DFT results

Calculations on EuMgBi2 in I4/mmm with SevenNet-0 (machine-learned potential) yield a unit cell volume (16 atoms) of 491.2 Å³.

Calculations on orthorhombic Y₃GaO in Cmcm, #63 with DFT (r2SCAN) yield a cell volume V (Z = 4) of 421.4 Å³ and a volume per atom of 21.07 Å³.

With Tersoff (force field), we obtain for tetragonal GeSi₉ in I4̄, #82 a unit cell volume (20 atoms) of 405.5 Å³ and a volume per atom of 20.27 Å³.

With vdW-DF3-opt2, we obtain for InGa2Al3N6 in P3m1 a volume of the unit cell of 140.6 Å³ and a number of atoms in the cell of 12.